DFT results

compound	symmetry	system	method	result
Fe₂Rh₆Ir	C2/m	-	DFT-r2SCAN	EFG Vzz (Fe) -0.38 ×10²¹ V/m²
SrMo₂O₄(AsO₄)₂	P2₁/c	negative charge carriers (e⁻)	HSE06 + spin-orbit coupling	maximum power factor divided by relaxation time at 300 K 11 ×10¹⁰ W/(m K² s); maximum power factor divided by relaxation time at 600 K 24 ×10¹⁰ W/(m K² s); maximum power factor divided by relaxation time at 900 K 33 ×10¹⁰ W/(m K² s)